Au1 Cu1 Nb2 S4 in P-3m1, No. 164 / r²SCAN / bulk over shear modulus: 2.65 / longitudinal sound speed: 5.10 km/s / transverse sound speed: 2.55 km/s / mean sound speed: 2.86 km/s / Debye temperature: 323 K / minimum lattice thermal conductivity: 0.82 W/(m K)
Mg2 Sc3 Zr3 in Immm, No. 71 / r²SCAN (remark: metallic, and in good metals electrons carry most of the heat) / bulk over shear modulus: 1.80 / longitudinal sound speed: 5.21 km/s / transverse sound speed: 2.95 km/s / mean sound speed: 3.28 km/s / Debye temperature: 340 K / minimum lattice thermal conductivity: 0.75 W/(m K)
Al1 Hf1 Mn1 in Imma, No. 74 / r²SCAN (remark: metallic, and in good metals electrons carry most of the heat) / bulk over shear modulus: 1.24 / longitudinal sound speed: 5.10 km/s / transverse sound speed: 3.18 km/s / mean sound speed: 3.50 km/s / Debye temperature: 408 K / minimum lattice thermal conductivity: 0.98 W/(m K)
Ga4 Pt6 Y1 in P-6m2, No. 187 / r²SCAN (remark: metallic, and in good metals electrons carry most of the heat) / bulk over shear modulus: 3.94 / longitudinal sound speed: 4.15 km/s / transverse sound speed: 1.80 km/s / mean sound speed: 2.04 km/s / Debye temperature: 239 K / minimum lattice thermal conductivity: 0.67 W/(m K)
Y2Ru2Al in Immm / r²SCAN (remark: metallic, and in good metals electrons carry most of the heat) / bulk over shear modulus: 3.37 / longitudinal sound speed: 4.85 km/s / transverse sound speed: 2.24 km/s / mean sound speed: 2.52 km/s / Debye temperature: 276 K / minimum lattice thermal conductivity: 0.70 W/(m K)
C1 Sb1 Sc3 in Cmmm, No. 65 / r²SCAN (remark: metallic, and in good metals electrons carry most of the heat) / bulk over shear modulus: 1.48 / longitudinal sound speed: 6.12 km/s / transverse sound speed: 3.64 km/s / mean sound speed: 4.03 km/s / Debye temperature: 451 K / minimum lattice thermal conductivity: 1.1 W/(m K)
WCr3Ir4 in I4/mmm / r²SCAN (remark: metallic, and in good metals electrons carry most of the heat) / bulk over shear modulus: 1.62 / longitudinal sound speed: 5.16 km/s / transverse sound speed: 3.00 km/s / mean sound speed: 3.33 km/s / Debye temperature: 412 K / minimum lattice thermal conductivity: 1.1 W/(m K)
In1 Pt3 Si4 Sr2 in P-4m2, No. 115 / r²SCAN (remark: metallic, and in good metals electrons carry most of the heat) / bulk over shear modulus: 2.46 / longitudinal sound speed: 4.54 km/s / transverse sound speed: 2.33 km/s / mean sound speed: 2.61 km/s / Debye temperature: 290 K / minimum lattice thermal conductivity: 0.71 W/(m K)
Cr1 Pd6 Pt2 in P-1, No. 2 / r²SCAN (remark: metallic, and in good metals electrons carry most of the heat) / bulk over shear modulus: 3.21 / longitudinal sound speed: 4.54 km/s / transverse sound speed: 2.13 km/s / mean sound speed: 2.40 km/s / Debye temperature: 290 K / minimum lattice thermal conductivity: 0.81 W/(m K)
As1 Au1 Te2 in P2, No. 3 / r2SCAN+rVV10 / bulk over shear modulus: 3.31 / longitudinal sound speed: 2.30 km/s / transverse sound speed: 1.07 km/s / mean sound speed: 1.20 km/s / Debye temperature: 115 K / minimum lattice thermal conductivity: 0.26 W/(m K)
Au1 Ca2 Rh1 in P4/mmm, No. 123 / r²SCAN (remark: metallic, and in good metals electrons carry most of the heat) / bulk over shear modulus: 2.17 / longitudinal sound speed: 3.75 km/s / transverse sound speed: 2.01 km/s / mean sound speed: 2.24 km/s / Debye temperature: 240 K / minimum lattice thermal conductivity: 0.56 W/(m K)
Pd4As in P-421c / r²SCAN (remark: metallic, and in good metals electrons carry most of the heat) / bulk over shear modulus: 4.74 / longitudinal sound speed: 4.40 km/s / transverse sound speed: 1.79 km/s / mean sound speed: 2.02 km/s / Debye temperature: 242 K / minimum lattice thermal conductivity: 0.71 W/(m K)
CaC8O4F4·4H2O in P2_1/m, No. 11 / r2SCAN+rVV10 / bulk over shear modulus: 2.67 / longitudinal sound speed: 4.92 km/s / transverse sound speed: 2.46 km/s / mean sound speed: 2.76 km/s / Debye temperature: 392 K / minimum lattice thermal conductivity: 1.2 W/(m K)
Ir3 La4 Pd1 in Pmm2, No. 25 / r²SCAN (remark: metallic, and in good metals electrons carry most of the heat) / bulk over shear modulus: 4.10 / longitudinal sound speed: 3.36 km/s / transverse sound speed: 1.44 km/s / mean sound speed: 1.63 km/s / Debye temperature: 167 K / minimum lattice thermal conductivity: 0.41 W/(m K)
Cu1 Sn2 Y1 in P4/nmm, No. 129 / r²SCAN (remark: metallic, and in good metals electrons carry most of the heat) / bulk over shear modulus: 1.87 / longitudinal sound speed: 4.09 km/s / transverse sound speed: 2.28 km/s / mean sound speed: 2.54 km/s / Debye temperature: 268 K / minimum lattice thermal conductivity: 0.61 W/(m K)
Bi3 Se4 in C2/m, No. 12 / r2SCAN+rVV10 (remark: metallic, and in good metals electrons carry most of the heat) / bulk over shear modulus: 4.45 / longitudinal sound speed: 2.72 km/s / transverse sound speed: 1.13 km/s / mean sound speed: 1.28 km/s / Debye temperature: 121 K / minimum lattice thermal conductivity: 0.28 W/(m K)